## CrRh2Co in I4/mmm
PBEsol+DMFT results
coefficient of the T-linear term in the electronic heat capacity: 35.388 mJ/(mol K²)

## SrCuSe2 in Cmcm, -1.2% biaxial strain in the (001) plane
PBEsol+DMFT results
coefficient of the T-linear term in the electronic heat capacity: 1.152 mJ/(mol K²)

## TaW3Ru2 in Cmm2
PBEsol+DMFT results
coefficient of the T-linear term in the electronic heat capacity: 16.740 mJ/(mol K²)

## Mg3Ti4Al in P4/mmm, no. 123
PBEsol+DMFT results
coefficient of the T-linear term in the electronic heat capacity: 21.808 mJ/(mol K²)

## FeIr3 in P2/m
PBEsol+DMFT results
coefficient of the T-linear term in the electronic heat capacity: 24.640 mJ/(mol K²)

## Ti3Fe4Ga in P4/mmm, no. 123
PBEsol+DMFT results
coefficient of the T-linear term in the electronic heat capacity: 11.624 mJ/(mol K²)

## RuCo2Ni2 in R-3m, no. 166, +0.8% equibiaxial strain in (0001)
PBEsol+DMFT results
coefficient of the T-linear term in the electronic heat capacity: 63.50 mJ/(mol K²)

## TaMn2Ge in Fm-3m, no. 225
PBEsol+DMFT results
coefficient of the T-linear term in the electronic heat capacity: 20.056 mJ/(mol K²)

## Ti2PS2 in R-3m, no. 166
PBEsol+DMFT results
coefficient of the T-linear term in the electronic heat capacity: 6.920 mJ/(mol K²)

## AlPdGa in P-6m2, no. 187
PBEsol+DMFT results
coefficient of the T-linear term in the electronic heat capacity: 2.208 mJ/(mol K²)

## Be2Nb in P6/mmm, no. 191
PBEsol+DMFT results
coefficient of the T-linear term in the electronic heat capacity: 2.958 mJ/(mol K²)

## Co3Ni in P63/mmc, no. 194, external pressure of 8 GPa
PBEsol+DMFT results
coefficient of the T-linear term in the electronic heat capacity: 75.88 mJ/(mol K²)

## Ti2VCN2 in Cm, no. 8
PBEsol+DMFT results
coefficient of the T-linear term in the electronic heat capacity: 17.250 mJ/(mol K²)

## WC-type MoC, +3% biaxial strain parallel to (10-10), zero out-of-plane strain
PBEsol+DMFT results
coefficient of the T-linear term in the electronic heat capacity: 1.108 mJ/(mol K²)
observed: unstrained MoC (phase not stated): Sommerfeld coefficient 4.4 mJ/(mol K²) (nearly stoichiometric, composition closest to 1:1)

## Co4RuNi in P-6m2, no. 187
PBEsol+DMFT results
coefficient of the T-linear term in the electronic heat capacity: 92.28 mJ/(mol K²)

## Zr2Co3Al in R-3m, no. 166
PBEsol+DMFT results
coefficient of the T-linear term in the electronic heat capacity: 14.712 mJ/(mol K²)